Calculated properties

PbInFe2 (space group Imm2) | DFT-PBEsol | unit cell volume 431.6 Å³ | number of formula units Z 6 | volume per atom 17.98 Å³
YWC2 (space group Pnma) | DFT-PBEsol | unit cell volume (Z = 4) 203.3 Å³
Ga3BP4 (space group Cm) | GAM | volume of the unit cell 293.1 Å³ | number of atoms in the cell 16
Pt2YSi2 (space group I4/mmm) | DFT-PBEsol | unit cell volume (Z = 2) 167.9 Å³
BiSb3Pb4O14 (space group R-3m) | DFT-PBE | unit cell volume (hexagonal axes, 66 atoms) 981.5 Å³
CeMnOTe2 (space group C2/m) | PET-OMat-S (machine-learned potential) | unit cell volume (Z = 4) 456.3 Å³
In6GaAlSb8 (space group R3m) | DFT-r2SCAN | cell volume V (hexagonal axes, 48 atoms) 1617 Å³
VHfF6 (space group Fm-3m) | r²SCAN+U | unit-cell volume 539.8 Å³ | number of atoms in the cell 32 | volume per atom 16.87 Å³
Na2GeVO5 (space group P4/nmm) | DFT-HSE06 | cell volume 224.8 Å³ | number of atoms in the cell 18
AgSiP (space group R3m) | DFT-r2SCAN | volume of the unit cell (hexagonal axes, Z = 3) 185.4 Å³
ZnLi2Ba3 (space group P4/mmm) | AM05 | unit cell volume (Z = 1) 214.5 Å³
ZnNi4O5 (space group Immm) | rigid-ion Morse (force field) | cell volume V (20 atoms) 183.3 Å³
AlCuNCl (space group R3m) | vdW-DF-cx | conventional cell volume (hexagonal axes, 12 atoms) 187.6 Å³ | volume per atom 15.63 Å³
Ga2InN2As (space group P3m1) | PW91 | unit cell volume (6 atoms) 101.4 Å³ | volume per atom 16.91 Å³
La4Zn4Ge2InSn (space group Imm2) | DFT-r2SCAN | cell volume 599.0 Å³ | number of atoms in the cell 24
SnPdMgLi (space group P4_222) | DFT-PBEsol | cell volume (Z = 4) 271.4 Å³
Fe4Pt (space group R-3m) | DFT-r2SCAN | unit-cell volume (hexagonal axes, 15 atoms) 191.1 Å³ | volume per atom 12.74 Å³
GaAu2Mg (space group P6_3/mmc) | DFT-r2SCAN | volume of the conventional unit cell (Z = 2) 144.7 Å³
WRh4Ir2 (space group C2/m) | DFT-r2SCAN | cell volume 197.7 Å³ | number of formula units Z 2
Mg5Zn2As2Te4 (space group P-3m1) | r²SCAN+rVV10 | unit cell volume (Z = 1) 300.7 Å³ | volume per atom 23.13 Å³
GaCsO2 (space group P-62c) | DFT-r2SCAN | conventional cell volume 533.0 Å³ | number of formula units Z 6
Ba8P3NI4 (space group R-3m) | r²SCAN+rVV10 | unit cell volume (hexagonal axes) 1814 Å³ | number of atoms in the cell 48
VNbSe4 (space group Pm) | HSE06+D3(BJ) | volume of the unit cell (6 atoms) 119.2 Å³
LaKO2 (space group P6_3/mmc) | DFT-r2SCAN | unit-cell volume (Z = 2) 149.4 Å³